r2SCAN meta-GGA predicts that tetragonal LaPtAgAl2 in P4/nmm, #129 has a superconducting pairing gap of 0.21 meV, a relative width of the superconducting gap distribution of 31 %, a superconducting London penetration depth of 55 nm, a ξ of 330 nm, a phonon-enhanced Sommerfeld coefficient of 11 mJ/(K² mol of formula units) and a spin-summed density of states at the Fermi energy of 0.58 per eV per atom.
r2SCAN meta-GGA predicts that rhombohedral Zr3NbC2N2 in R-3m, #166 has a superconducting pairing gap of 1.5 meV, a relative width of the superconducting gap distribution of 43 %, a superconducting London penetration depth of 42 nm, a ξ of 61 nm, a phonon-enhanced Sommerfeld coefficient of 9.9 mJ/(K² mol of formula units) and a spin-summed density of states at the Fermi energy of 0.30 per eV per atom.
PBEsol + SOC predicts that hexagonal Ti4AuInN2 in P-6m2, #187 has a superconducting pairing gap of 0.015 meV, a superconducting London penetration depth of 80 nm, a ξ of 2800 nm, a phonon-enhanced Sommerfeld coefficient of 14 mJ/(K² mol of formula units), a spin-summed density of states at the Fermi energy of 0.54 per eV per atom and an ω_p of 2.8 eV.
r2SCAN meta-GGA predicts that orthorhombic LaZn2 in Imma, #74 has a superconducting pairing gap of 1.0 meV, a relative width of the superconducting gap distribution of 30 %, a superconducting London penetration depth of 75 nm, a ξ of 37 nm, a phonon-enhanced Sommerfeld coefficient of 13 mJ/(K² mol of formula units) and a spin-summed density of states at the Fermi energy of 0.93 per eV per atom.
r2SCAN meta-GGA gives orthorhombic LaPdIn2 in Cmcm, #63 a superconducting pairing gap of 0.45 meV, a relative width of the superconducting gap distribution of 30 %, a superconducting London penetration depth of 80 nm, a ξ of 91 nm, a phonon-enhanced Sommerfeld coefficient of 14 mJ/(K² mol of formula units) and a spin-summed density of states at the Fermi energy of 0.85 per eV per atom.